Computed values

[hybrid DFT (HSE06)] Tl2PaNpO6 (I4/mmm): theoretical energy band gap = 3.09 eV
[hybrid DFT (HSE06)] tetragonal Pt₅InBi (P4/mmm): theoretical energy band gap = 0.00 eV
[DFT-PBEsol] rhombohedral NaBiSe₂ (R3̄m): theoretical energy band gap = 1.04 eV
[hybrid DFT (HSE06)] TaV2C2 (R-3m): theoretical energy band gap = 0.00 eV
[DFT (LDA)] hexagonal V₄ZnAlC₂ (P6̄m2): theoretical energy band gap = 0.00 eV
[B1WC] cassiterite (tin dioxide): theoretical energy band gap = 2.49 eV; vs experiment: band gap 3.54 eV
[DFT (r2SCAN)] rhombohedral BaB₂SiO₆ (R3̄): theoretical energy band gap = 5.48 eV
[MS0] alpha-NbPd₃, (110) plane strained biaxially by +3%, remaining dimensions unchanged: theoretical energy band gap = 0.00 eV